r²SCAN+U shifted to the HSE06 gap run on Na2RaCoV2O8 (P-3) finished: direct absorption onset at α = 1 μm⁻¹ = 4.05 eV, theoretical energy difference ΔE (absorption onset minus band gap) = 0.33 eV, direct absorption onset at α = 10 μm⁻¹ = 4.38 eV, absorption coefficient at 589 nm from direct transitions = 0.00 per μm, ideal solar cell efficiency for a 0.5 μm thick absorber with direct absorption only = 0.0 %
HSE06 with spin–orbit coupling run on ilmenite-type magnesium metastannate, holes in the valence band finished: maximum S²σ/τ at 300 K = 30 ×10¹⁰ W/(m K² s), maximum S²σ/τ at 600 K = 46 ×10¹⁰ W/(m K² s), maximum S²σ/τ at 900 K = 48 ×10¹⁰ W/(m K² s)
r2SCAN run on NaCl-type argentous fluoride finished: mass per unit volume = 7.07 g/cm^3, energy relative to competing phases = 20 meV/atom, E_coh = 3.01 eV per atom [lab value: density 7.076 g/cm³ (293 K), cohesive energy 136 kcal/mol (six-coordinate structure)]
PBEsol+DMFT run on O9 Pb3 Ru1 Ti1 Zr1 (Amm2), biaxially strained by -1.2% in the (100) plane finished: largest long-lived d-shell local moment in the paramagnetic state = 1.542 μ_B, max. instantaneous d moment = 1.968 μ_B
r²SCAN+rVV10 run on barberiite (NH4BF4) finished: theoretical band gap Eg = 8.69 eV
r2SCAN run on Rh5Ir2Pt5 (C2/m) finished: avg. Bader vol. (Rh) = 13.4 Å^3, avg. Bader vol. (Ir) = 15.0 Å^3, avg. Bader vol. (Pt) = 15.3 Å^3
WC run on MgGa2SiO6 (R3) finished: volume = 9.4 A^3/atom
r²SCAN with HSE06 band edges run on Ga4SnO7 (Pmn21), Ga on Sn's site, in the growth that favours it most finished: defect formation energy at the valence band maximum (q = +1) = -0.33 eV, defect formation energy at the valence band maximum (q = 0) = 1.79 eV, defect formation energy at the valence band maximum (q = -1) = 4.30 eV